Simulation summary

At the GGA-PBE level, tetragonal Ba122 (remark: doubtful) shows a unit cell volume of 197.7 Å³, a number of atoms in the cell of 10 and a volume per atom of 19.77 Å³.
According to r2SCAN meta-GGA, Ti2NbFe [Cmmm, no. 65] has a unit cell volume (8 atoms) of 121.2 Å³.